DFT results

SbSiSe4 (C2/m)
functional: PET-MAD, harmonic, on a structure that the potential relaxed and DFT didn't
upper edge divided by lower edge of the lowest-frequency gap in the phonon spectrum computed with a machine-learning force field (1 without a gap): 1.21
ZPE (MLIP): 30.5 meV/atom
vibrational entropy at 298 K by a learned potential: 228.6 J/(mol K)

GdSn22SbO48 (Cmm2)
functional: a learned potential, harmonic, on a structure that the potential relaxed and DFT didn't
upper edge divided by lower edge of the lowest-frequency gap in the phonon spectrum computed with a machine-learning force field (1 without a gap): 1.19
ZPE (MLIP): 73.4 meV/atom
vibrational entropy at 298 K by a learned potential: 1253 J/(mol K)

Pd8Si (Cmcm)
functional: PET-MAD, harmonic, on a structure that the potential relaxed and DFT didn't
upper edge divided by lower edge of the lowest-frequency gap in the phonon spectrum computed with a machine-learning force field (1 without a gap): 1.05
ZPE (MLIP): 28.7 meV/atom
vibrational entropy at 298 K by a learned potential: 320.4 J/(mol K)

ZnO3H4 (P1)
functional: a learned potential, harmonic, on a structure that the potential relaxed and DFT didn't
upper edge divided by lower edge of the lowest-frequency gap in the phonon spectrum computed with a machine-learning force field (1 without a gap): 1.1
ZPE (MLIP): 194.0 meV/atom
vibrational entropy at 298 K by a learned potential: 112.8 J/(mol K)